## BaSrLa<sub>2</sub>Ag<sub>8</sub> intermetallic (Immm, no. 71)
HSE06 results
cell volume: 660.3 Å³
number of formula units Z: 2

## ZnTiN2 (I-42d)
r2SCAN results
cell volume: 191.2 Å³
number of formula units Z: 4
volume per atom: 11.95 Å³

## Ga<sub>6</sub>P<sub>5</sub>As (P3m1, no. 156)
MACE-MPA-0 (machine-learned potential) results
cell volume (12 atoms): 255.8 Å³
volume per atom: 21.32 Å³

## In<sub>2</sub>GaPSb<sub>2</sub> (Cm, no. 8)
HSE06 results
cell volume: 354.6 Å³
number of atoms in the cell: 12
volume per atom: 29.55 Å³

## Fe8Co4Si3Ge (P-43m)
PBEsol results
cell volume: 171.6 Å³
number of formula units Z: 1

## gold tantalum selenide Au<sub>3</sub>TaSe<sub>4</sub> (Ima2, no. 46)
PBEsol results
cell volume: 730.0 Å³
number of formula units Z: 4

## Ta<sub>4</sub>Au intermetallic (I4/m, no. 87)
HSE06 results
cell volume (Z = 2): 179.1 Å³

## iron (Fe) (Fm-3m, no. 225)
PET-OMat-S (machine-learned potential) results
cell volume (4 atoms): 41.31 Å³

## tetragonal Li2HgSnTe4 (I-42m, tetragonal)
r2SCAN+rVV10 results
cell volume (16 atoms): 516.0 Å³
volume per atom: 32.25 Å³

## cesium yttrium zinc telluride CsYZn<sub>3</sub>Te<sub>5</sub> (R3m, no. 160)
r2SCAN results
cell volume (hexagonal axes): 986.7 Å³
number of atoms in the cell: 30

## calcium ruthenium germanide CaRuGe<sub>3</sub> (Pm-3n, no. 223)
r2SCAN results
cell volume (40 atoms): 731.6 Å³

## Y6CAs2S3 (C2/m)
MACE-MPA-0 (machine-learned potential) results
cell volume (Z = 2): 525.4 Å³
volume per atom: 21.89 Å³

## Ba2RuN2 (I4/mmm)
HSE06 results
cell volume: 225.9 Å³
number of formula units Z: 2

## In<sub>2</sub>Al<sub>2</sub>PN<sub>3</sub> (P3m1, no. 156)
r2SCAN results
cell volume (8 atoms): 122.7 Å³

## bcc Sn (Im-3m)
PBEsol results
cell volume: 52.10 Å³
number of atoms in the cell: 2

## potassium chloride (KCl) (Pm-3m, no. 221)
LDA results
cell volume: 48.23 Å³
number of formula units Z: 1

## Zr<sub>4</sub>Co intermetallic (Ibam, no. 72)
PBEsol results
cell volume: 395.8 Å³
number of formula units Z: 4

## barium terbium niobium oxide Ba<sub>2</sub>TbNbO<sub>6</sub> (I4/m, no. 87)
LDA results
cell volume: 290.4 Å³
number of formula units Z: 2
volume per atom: 14.52 Å³

## Fe2PtNi4 (Cm)
EAM (force field) results
cell volume: 158.8 Å³
number of atoms in the cell: 14

## BaZnGa intermetallic (P6/mmm, no. 191)
r2SCAN results
cell volume (Z = 2): 172.4 Å³

## PdSi<sub>3</sub>P<sub>2</sub> (P1, no. 1)
r2SCAN results
cell volume (Z = 2): 206.3 Å³

## Ta<sub>4</sub>TiNb<sub>4</sub> intermetallic (Fmmm, no. 69)
PBEsol results
cell volume (Z = 4): 629.0 Å³

## plutonium manganese germanide PuMnGe (P6<sub>3</sub>/mmc, no. 194)
r2SCAN results
cell volume (6 atoms): 117.1 Å³

## orthorhombic nickel germanide (Pnma, no. 62)
MACE-MPA-0 (machine-learned potential) results
cell volume: 109.7 Å³
number of atoms in the cell: 8

## barite-type barium selenate
r2SCANh results
cell volume: 378.2 Å³
number of formula units Z: 4

## rhombohedral K2PuNb3O12 (R-3m, rhombohedral)
r2SCAN results
cell volume (hexagonal axes): 878.6 Å³
number of formula units Z: 3

## hafnium ruthenium antimonide Hf<sub>2</sub>Ru<sub>3</sub>Sb<sub>2</sub> (R3m, no. 160)
optB86b-vdW results
cell volume (hexagonal axes): 380.1 Å³
number of atoms in the cell: 21

## TaAuAl intermetallic (I4mm, no. 107)
r2SCAN-L results
cell volume (Z = 2): 99.75 Å³

## dihafnium sulfide (Hf<sub>2</sub>S) (P-3m1, no. 164)
PBEsol results
cell volume: 56.36 Å³
number of atoms in the cell: 3

## K2NiH4 (I4/mmm)
r2SCAN results
cell volume (Z = 2): 179.0 Å³
volume per atom: 12.79 Å³

## tetragonal double perovskite Sr<sub>2</sub>GaSbO<sub>6</sub>
r2SCAN results
cell volume: 244.0 Å³
number of atoms in the cell: 20

## CoIrSb<sub>2</sub>Te<sub>2</sub> (P2<sub>1</sub>, no. 4)
PBEsol results
cell volume (Z = 2): 249.2 Å³
volume per atom: 20.77 Å³